Calculated properties

DFT (LDA) predicts that Ag<sub>2</sub>NiSn (#225) has a cell volume V (Z = 4) of 254.3 Å³ and a volume per atom of 15.90 Å³.

DFT-PBEsol predicts that CsMg2Cd2As3 (Pmmm) has a cell volume V (Z = 1) of 212.4 Å³.

r2SCAN+rVV10 predicts that NaSrSn (P63/mmc) has a cell volume V of 196.5 Å³ and a number of formula units Z of 2.

DFT-PBEsol gives Nb<sub>3</sub>Co<sub>8</sub>Al (#47) a cell volume V (Z = 1) of 143.2 Å³.

PET-OMat-S (machine-learned potential) predicts that CSi<sub>7</sub> (#215) has a cell volume V of 140.2 Å³ and a number of formula units Z of 1.

DFT-r2SCAN predicts that Sn3SeTe2 (P-3m1) has a cell volume V of 183.3 Å³, a number of atoms in the cell of 6 and a volume per atom of 30.55 Å³.

DFT-PBE predicts that Pt<sub>3</sub>NiAl<sub>4</sub> (#146) has a cell volume V (hexagonal axes) of 343.4 Å³, a number of formula units Z of 3 and a volume per atom of 14.31 Å³.

PET-OMat-S (machine-learned potential) predicts that Lu<sub>3</sub>Pt<sub>2</sub>PdBi<sub>3</sub> (#44) has a cell volume V of 443.6 Å³ and a number of formula units Z of 2.